Simulation summary

Q: What does r²SCAN+rVV10 with HSE06 band edges give for a SrGa2Te4(010)/MgAl2C2(0001) heterostructure?
A: The valence band offset ΔE_v (positive if lower in MgAl2C2) is -0.23 eV and the conduction band offset ΔE_c (positive if lower in MgAl2C2) is -1.91 eV.

Task: estimate the HSE06 result for PtPdPb (C2/m).
Answer: V/N 18.2 A^3/atom

Task: estimate the r²SCAN result for LuPdCuCd (F-43m).
Answer: Lu 5d PDOS at E_F (states/eV/Lu atom) 0.89, Lu 4f PDOS at E_F (states/eV/Lu atom) 0.002, Pd 4d PDOS at E_F (states/eV/Pd atom) 0.16, Cu 3d PDOS at E_F (states/eV/Cu atom) 0.077 and Cd 4d PDOS at E_F (states/eV/Cd atom) 0.010

Task: estimate the HSE06+SOC result for the zinc oxide/Mg0.25Cd0.125Zn0.625O heterojunction, strained to ZnO (10−10) (remark: this method failed a lab check: barrier for holes).
Answer: valence band offset ΔE_v (positive if lower in Mg0.25Cd0.125Zn0.625O) 0.236 eV

Q: What does r²SCAN+rVV10 give for BaPdScSe3 (Pnma)?
A: The barium electric field gradient (V_zz) is -4.33 ×10²¹ V/m², the quadrupole asymmetry parameter for barium is 0.39, the size of the Ba NMR quadrupolar coupling C_Q is 24.7 MHz, the max. NQR freq. (Ba) is 12.6 MHz, the scandium electric field gradient (V_zz) is -1.35 ×10²¹ V/m² and the quadrupole asymmetry parameter for scandium is 0.72.

Task: estimate the r²SCAN+rVV10 with HSE06 band edges result for Te vacancy in Na14Mg2Te9 (P-3) (site 1a at 0 0 0) (remark: further charges may be stable).
Answer: ε(2+/+) − E_v 1.55 eV, E_c − ε(2+/+) 1.48 eV, ε(+/0) − E_v 2.26 eV and donor ionization energy (+/0) 0.77 eV

Q: What does r²SCAN+SOC give for holes in Ga3AlN4 (Pm)?
A: The Seebeck coefficient at 300 K and a carrier concentration of 1e+18 cm⁻³ is 596 μV/K, the Seebeck coefficient at 300 K and a carrier concentration of 1e+19 cm⁻³ is 400 μV/K, the Seebeck coefficient at 300 K and a carrier concentration of 1e+20 cm⁻³ is 221 μV/K and the Seebeck coefficient at 300 K and a carrier concentration of 1e+21 cm⁻³ is 89 μV/K.

Q: What does r²SCAN give for a single phosphorus impurity atom in CoNiSi4 (P4/mmm) (remark: it replaces Si)?
A: The heat of solution ΔH_sol at the solubility limit is 0.56 eV and the ΔV is -0.4 Å³ per solute atom.